HSE06 + spin-orbit coupling predicts that n-type conduction in barium orthoborate in R-3c has a Seebeck coefficient at 600 K (doping 1e+18 per cm³) of -528 μV/K, a Seebeck coefficient at 600 K (doping 1e+19 per cm³) of -336 μV/K, a Seebeck coefficient at 600 K (doping 1e+20 per cm³) of -187 μV/K and a Seebeck coefficient at 600 K (doping 1e+21 per cm³) of -119 μV/K.
r2SCAN + spin-orbit coupling gives n-type conduction in Zr2Na5F13 in C2/m (remark: The electrons are so heavy that they may hop rather than move in bands, which the calculation assumes) a Seebeck coefficient at 600 K (doping 1e+18 per cm³) of -777 μV/K, a Seebeck coefficient at 600 K (doping 1e+19 per cm³) of -579 μV/K, a Seebeck coefficient at 600 K (doping 1e+20 per cm³) of -380 μV/K and a Seebeck coefficient at 600 K (doping 1e+21 per cm³) of -180 μV/K.
r2SCAN + spin-orbit coupling gives n-type conduction in orthorhombic calcium metaplumbate a Seebeck coefficient at 600 K (doping 1e+18 per cm³) of -491 μV/K, a Seebeck coefficient at 600 K (doping 1e+19 per cm³) of -296 μV/K and a Seebeck coefficient at 600 K (doping 1e+20 per cm³) of -124 μV/K.
r2SCAN + spin-orbit coupling gives holes in PbO2 in Pnma (remark: The undoped crystal's own electrons and holes change the coefficient by 10 μV/K or more up to 10²¹ per cm³ at 300 K, up to 10²¹ at 600 K and up to 10²¹ at 900 K, and the second set's often at heavier doping and lower temperature too. Those values, of which some even have their sign reversed, hang on the overlap, and on giving electrons and holes the same relaxation time. r2SCAN can close a real gap) a Seebeck coefficient at 600 K (doping 1e+18 per cm³) of -52 μV/K, a Seebeck coefficient at 600 K (doping 1e+19 per cm³) of -49 μV/K, a Seebeck coefficient at 600 K (doping 1e+20 per cm³) of -19 μV/K and a Seebeck coefficient at 600 K (doping 1e+21 per cm³) of 155 μV/K.
HSE06 + spin-orbit coupling gives p-type conduction in SrLi4N2 in I4_1/amd a Seebeck coefficient at 600 K (doping 1e+18 per cm³) of 766 μV/K, a Seebeck coefficient at 600 K (doping 1e+19 per cm³) of 568 μV/K, a Seebeck coefficient at 600 K (doping 1e+20 per cm³) of 370 μV/K and a Seebeck coefficient at 600 K (doping 1e+21 per cm³) of 181 μV/K.
r2SCAN + spin-orbit coupling predicts that n-type conduction in BaTeS3 in Pnma has a Seebeck coefficient at 600 K (doping 1e+18 per cm³) of -666 μV/K, a Seebeck coefficient at 600 K (doping 1e+19 per cm³) of -468 μV/K, a Seebeck coefficient at 600 K (doping 1e+20 per cm³) of -271 μV/K and a Seebeck coefficient at 600 K (doping 1e+21 per cm³) of -93 μV/K.
r2SCAN + spin-orbit coupling gives p-type conduction in tetragonal ZnNi (remark: The undoped crystal's own electrons and holes change the coefficient by 10 μV/K or more up to 10²¹ per cm³ at 300 K, up to 10²¹ at 600 K and up to 10²¹ at 900 K, and the second set's often at heavier doping and lower temperature too. Those values, of which some even have their sign reversed, hang on the overlap, and on giving electrons and holes the same relaxation time) a Seebeck coefficient at 600 K (doping 1e+18 per cm³) of -7 μV/K, a Seebeck coefficient at 600 K (doping 1e+19 per cm³) of -7 μV/K, a Seebeck coefficient at 600 K (doping 1e+20 per cm³) of -7 μV/K and a Seebeck coefficient at 600 K (doping 1e+21 per cm³) of -7 μV/K.
r2SCAN + spin-orbit coupling gives holes in YAuO3 in Pbcm a Seebeck coefficient at 600 K (doping 1e+18 per cm³) of 781 μV/K, a Seebeck coefficient at 600 K (doping 1e+19 per cm³) of 583 μV/K, a Seebeck coefficient at 600 K (doping 1e+20 per cm³) of 384 μV/K and a Seebeck coefficient at 600 K (doping 1e+21 per cm³) of 188 μV/K.
HSE06 + spin-orbit coupling gives p-type conduction in Bi4CaS7 in Cm a Seebeck coefficient at 600 K (doping 1e+18 per cm³) of 610 μV/K, a Seebeck coefficient at 600 K (doping 1e+19 per cm³) of 416 μV/K, a Seebeck coefficient at 600 K (doping 1e+20 per cm³) of 244 μV/K and a Seebeck coefficient at 600 K (doping 1e+21 per cm³) of 98 μV/K.
HSE06 + spin-orbit coupling predicts that p-type conduction in Sn2TiO6 in P4_2/mnm has a Seebeck coefficient at 600 K (doping 1e+18 per cm³) of 639 μV/K, a Seebeck coefficient at 600 K (doping 1e+19 per cm³) of 441 μV/K, a Seebeck coefficient at 600 K (doping 1e+20 per cm³) of 248 μV/K and a Seebeck coefficient at 600 K (doping 1e+21 per cm³) of 88 μV/K.
HSE06 + spin-orbit coupling predicts that n-type conduction in In2Ba7Se6F8 in C2/m has a Seebeck coefficient at 600 K (doping 1e+18 per cm³) of -515 μV/K, a Seebeck coefficient at 600 K (doping 1e+19 per cm³) of -319 μV/K and a Seebeck coefficient at 600 K (doping 1e+20 per cm³) of -135 μV/K.
r2SCAN + spin-orbit coupling predicts that p-type conduction in SnSr2S4 in Ama2 has a Seebeck coefficient at 600 K (doping 1e+18 per cm³) of 747 μV/K, a Seebeck coefficient at 600 K (doping 1e+19 per cm³) of 549 μV/K, a Seebeck coefficient at 600 K (doping 1e+20 per cm³) of 351 μV/K and a Seebeck coefficient at 600 K (doping 1e+21 per cm³) of 158 μV/K.
HSE06 + spin-orbit coupling gives holes in In2Te2S in Imm2 a Seebeck coefficient at 600 K (doping 1e+18 per cm³) of 544 μV/K, a Seebeck coefficient at 600 K (doping 1e+19 per cm³) of 351 μV/K, a Seebeck coefficient at 600 K (doping 1e+20 per cm³) of 192 μV/K and a Seebeck coefficient at 600 K (doping 1e+21 per cm³) of 95 μV/K.
HSE06 + spin-orbit coupling predicts that holes in SbSiSe3 in R-3 has a Seebeck coefficient at 600 K (doping 1e+18 per cm³) of 557 μV/K, a Seebeck coefficient at 600 K (doping 1e+19 per cm³) of 360 μV/K, a Seebeck coefficient at 600 K (doping 1e+20 per cm³) of 176 μV/K and a Seebeck coefficient at 600 K (doping 1e+21 per cm³) of 61 μV/K.
HSE06 + spin-orbit coupling predicts that p-type conduction in trigermanium tetranitride in P31c has a Seebeck coefficient at 600 K (doping 1e+18 per cm³) of 694 μV/K, a Seebeck coefficient at 600 K (doping 1e+19 per cm³) of 496 μV/K, a Seebeck coefficient at 600 K (doping 1e+20 per cm³) of 295 μV/K and a Seebeck coefficient at 600 K (doping 1e+21 per cm³) of 80 μV/K.
HSE06 + spin-orbit coupling gives n-type conduction in antiperovskite AlSc3C a Seebeck coefficient at 600 K (doping 1e+18 per cm³) of -34 μV/K, a Seebeck coefficient at 600 K (doping 1e+19 per cm³) of -35 μV/K, a Seebeck coefficient at 600 K (doping 1e+20 per cm³) of -42 μV/K and a Seebeck coefficient at 600 K (doping 1e+21 per cm³) of -45 μV/K.
r2SCAN + spin-orbit coupling predicts that p-type conduction in Nb3GaO9 in Pmc2_1 has a Seebeck coefficient at 600 K (doping 1e+18 per cm³) of 765 μV/K, a Seebeck coefficient at 600 K (doping 1e+19 per cm³) of 566 μV/K, a Seebeck coefficient at 600 K (doping 1e+20 per cm³) of 368 μV/K and a Seebeck coefficient at 600 K (doping 1e+21 per cm³) of 175 μV/K.
r2SCAN + spin-orbit coupling predicts that p-type conduction in Sn2KCl5 in I4/mcm has a Seebeck coefficient at 600 K (doping 1e+18 per cm³) of 718 μV/K, a Seebeck coefficient at 600 K (doping 1e+19 per cm³) of 520 μV/K, a Seebeck coefficient at 600 K (doping 1e+20 per cm³) of 322 μV/K and a Seebeck coefficient at 600 K (doping 1e+21 per cm³) of 128 μV/K.
HSE06 + spin-orbit coupling gives n-type conduction in α-hafnium tungstate a Seebeck coefficient at 600 K (doping 1e+18 per cm³) of -761 μV/K, a Seebeck coefficient at 600 K (doping 1e+19 per cm³) of -563 μV/K, a Seebeck coefficient at 600 K (doping 1e+20 per cm³) of -364 μV/K and a Seebeck coefficient at 600 K (doping 1e+21 per cm³) of -158 μV/K.
r2SCAN + spin-orbit coupling gives p-type conduction in Ta2SrN4 in Cmcm (remark: The undoped crystal's own electrons and holes change the coefficient by 10 μV/K or more up to 10¹⁸ per cm³ at 600 K and up to 10¹⁹ at 900 K, and the second set's often at heavier doping and lower temperature too. Those values, of which some even have their sign reversed, hang on the gap, and on giving electrons and holes the same relaxation time. r2SCAN usually makes a gap too narrow. HSE06 gives these bands a gap of 1.15 eV) a Seebeck coefficient at 600 K (doping 1e+18 per cm³) of 543 μV/K, a Seebeck coefficient at 600 K (doping 1e+19 per cm³) of 534 μV/K, a Seebeck coefficient at 600 K (doping 1e+20 per cm³) of 341 μV/K and a Seebeck coefficient at 600 K (doping 1e+21 per cm³) of 161 μV/K.
HSE06 + spin-orbit coupling gives holes in Zn2SeS in P3m1 a Seebeck coefficient at 600 K (doping 1e+18 per cm³) of 558 μV/K, a Seebeck coefficient at 600 K (doping 1e+19 per cm³) of 363 μV/K, a Seebeck coefficient at 600 K (doping 1e+20 per cm³) of 193 μV/K and a Seebeck coefficient at 600 K (doping 1e+21 per cm³) of 81 μV/K.
r2SCAN + spin-orbit coupling predicts that n-type conduction in Cd2HgSe2S in Cmc2_1 (remark: The undoped crystal's own electrons and holes change the coefficient by 10 μV/K or more up to 10¹⁸ per cm³ at 900 K, and the second set's often at heavier doping and lower temperature too. Those values hang on the gap, and on giving electrons and holes the same relaxation time. r2SCAN usually makes a gap too narrow. HSE06 gives these bands a gap of 1.11 eV) has a Seebeck coefficient at 600 K (doping 1e+18 per cm³) of -270 μV/K and a Seebeck coefficient at 600 K (doping 1e+19 per cm³) of -112 μV/K.
HSE06 + spin-orbit coupling gives n-type conduction in CaSrP2 in P-62m a Seebeck coefficient at 600 K (doping 1e+18 per cm³) of -626 μV/K, a Seebeck coefficient at 600 K (doping 1e+19 per cm³) of -431 μV/K, a Seebeck coefficient at 600 K (doping 1e+20 per cm³) of -260 μV/K and a Seebeck coefficient at 600 K (doping 1e+21 per cm³) of -123 μV/K.
r2SCAN + spin-orbit coupling predicts that p-type conduction in beta-germanium(IV) selenide has a Seebeck coefficient at 600 K (doping 1e+18 per cm³) of 666 μV/K, a Seebeck coefficient at 600 K (doping 1e+19 per cm³) of 468 μV/K, a Seebeck coefficient at 600 K (doping 1e+20 per cm³) of 271 μV/K and a Seebeck coefficient at 600 K (doping 1e+21 per cm³) of 82 μV/K.
r2SCAN + spin-orbit coupling predicts that p-type conduction in Ga2Hf in I4_1/amd (remark: The undoped crystal's own electrons and holes change the coefficient by 10 μV/K or more up to 10²¹ per cm³ at 300 K, up to 10²¹ at 600 K and up to 10²¹ at 900 K, and the second set's often at heavier doping and lower temperature too. Those values hang on the overlap, and on giving electrons and holes the same relaxation time. HSE06 gives these bands no gap) has a Seebeck coefficient at 600 K (doping 1e+21 per cm³) of 7 μV/K.
r2SCAN + spin-orbit coupling predicts that n-type conduction in CaSr2Te3 in P-3m1 has a Seebeck coefficient at 600 K (doping 1e+18 per cm³) of -574 μV/K, a Seebeck coefficient at 600 K (doping 1e+19 per cm³) of -377 μV/K, a Seebeck coefficient at 600 K (doping 1e+20 per cm³) of -189 μV/K and a Seebeck coefficient at 600 K (doping 1e+21 per cm³) of -57 μV/K.
r2SCAN + spin-orbit coupling predicts that electrons in Zn3Al2S6 in R3 has a Seebeck coefficient at 600 K (doping 1e+18 per cm³) of -409 μV/K, a Seebeck coefficient at 600 K (doping 1e+19 per cm³) of -220 μV/K and a Seebeck coefficient at 600 K (doping 1e+20 per cm³) of -103 μV/K.
HSE06 + spin-orbit coupling gives p-type conduction in AgCuB2F8 in P-3m1 (remark: The holes are so heavy that they may hop rather than move in bands, which the calculation assumes) a Seebeck coefficient at 600 K (doping 1e+18 per cm³) of 877 μV/K, a Seebeck coefficient at 600 K (doping 1e+19 per cm³) of 679 μV/K, a Seebeck coefficient at 600 K (doping 1e+20 per cm³) of 481 μV/K and a Seebeck coefficient at 600 K (doping 1e+21 per cm³) of 280 μV/K.
r2SCAN + spin-orbit coupling gives p-type conduction in Ag2SrSe2 in P-3m1 (remark: The undoped crystal's own electrons and holes change the coefficient by 10 μV/K or more up to 10¹⁸ per cm³ at 900 K, and the second set's often at heavier doping and lower temperature too. Those values hang on the gap, and on giving electrons and holes the same relaxation time. r2SCAN usually makes a gap too narrow. HSE06 gives these bands a gap of 1.39 eV) a Seebeck coefficient at 600 K (doping 1e+18 per cm³) of 628 μV/K, a Seebeck coefficient at 600 K (doping 1e+19 per cm³) of 433 μV/K, a Seebeck coefficient at 600 K (doping 1e+20 per cm³) of 257 μV/K and a Seebeck coefficient at 600 K (doping 1e+21 per cm³) of 119 μV/K.
HSE06 + spin-orbit coupling gives electrons in Li8N2Se in I41md a Seebeck coefficient at 600 K (doping 1e+18 per cm³) of -448 μV/K, a Seebeck coefficient at 600 K (doping 1e+19 per cm³) of -254 μV/K and a Seebeck coefficient at 600 K (doping 1e+20 per cm³) of -99 μV/K.
HSE06 + spin-orbit coupling predicts that n-type conduction in TiHf2Sr3O9 in P-3m1 has a Seebeck coefficient at 600 K (doping 1e+18 per cm³) of -682 μV/K, a Seebeck coefficient at 600 K (doping 1e+19 per cm³) of -485 μV/K, a Seebeck coefficient at 600 K (doping 1e+20 per cm³) of -293 μV/K and a Seebeck coefficient at 600 K (doping 1e+21 per cm³) of -131 μV/K.
r2SCAN + spin-orbit coupling predicts that electrons in In5SnSb3Te in P1 (remark: The undoped crystal's own electrons and holes change the coefficient by 10 μV/K or more up to 10¹⁸ per cm³ at 600 K and up to 10¹⁹ at 900 K, and the second set's often at heavier doping and lower temperature too. Those values hang on the gap, and on giving electrons and holes the same relaxation time. r2SCAN usually makes a gap too narrow. HSE06 gives these bands a gap of 0.12 eV) has a Seebeck coefficient at 600 K (doping 1e+18 per cm³) of -74 μV/K and a Seebeck coefficient at 600 K (doping 1e+19 per cm³) of -76 μV/K.